According to DFT (r2SCAN), ScNb2C3 (Pnma) has a unit cell volume (Z = 4) of 275.8 Å³.
According to DFT (r2SCAN), BeAl$_{2}$S$_{4}$ (No. 82) has a unit cell volume (14 atoms) of 268.0 Å³.
According to PBE0-1/3, KLi$_{2}$Sb (No. 59) has a unit cell volume (Z = 2) of 218.4 Å³.
At the AM05 level, TiRuAgPt (No. 47) shows a unit cell volume of 58.70 Å³, a number of atoms in the cell of 4 and a volume per atom of 14.67 Å³.
According to DFT (r2SCAN), Sr$_{3}$Ir$_{2}$In$_{3}$ (No. 12) has a unit cell volume (Z = 2) of 453.6 Å³.
At the DFT (r2SCAN) level, LiHfPd (No. 129) shows a unit cell volume of 102.4 Å³, a number of formula units Z of 2 and a volume per atom of 17.06 Å³.
According to r2SCAN+rVV10, Ba$_{2}$La$_{4}$Sb$_{3}$N$_{2}$ (No. 139) has a unit cell volume of 682.0 Å³ and a number of formula units Z of 2.
According to DFT-PBEsol, NaBeBi (P4/nmm) has a unit cell volume (Z = 2) of 134.9 Å³ and a volume per atom of 22.49 Å³.
At the SevenNet-l3i5 (machine-learned potential) level, BaSrNb$_{2}$O$_{6}$ (No. 123) shows a unit cell volume of 140.2 Å³ and a number of atoms in the cell of 10.
According to DFT (LDA), potassium trifluoroargentate(II) (KAgF$_{3}$) (No. 221) has a unit cell volume (Z = 1) of 76.68 Å³.
At the DFT (r2SCAN) level, MgPd3 (I4/mmm) shows a unit cell volume (Z = 2) of 121.9 Å³.
At the DFT (LDA) level, LiMgN$_{3}$O$_{6}$ (No. 160) shows a unit cell volume (hexagonal axes, Z = 3) of 346.0 Å³.
At the EAM (force field) level, Mg$_{4}$Pt$_{2}$PdAu (No. 166) shows a unit cell volume (hexagonal axes, 24 atoms) of 433.3 Å³ and a volume per atom of 18.05 Å³.
At the MACE-MPA-0 (machine-learned potential) level, AuMnP (No. 189) shows a unit cell volume (9 atoms) of 146.5 Å³ and a volume per atom of 16.27 Å³.
According to r2SCAN+rVV10, Sr2MnI4F2 (P-4m2) has a unit cell volume of 273.8 Å³ and a number of formula units Z of 1.
At the rev-vdW-DF2 level, 2H-niobium diselenide shows a unit cell volume (6 atoms) of 132.7 Å³ and a volume per atom of 22.12 Å³.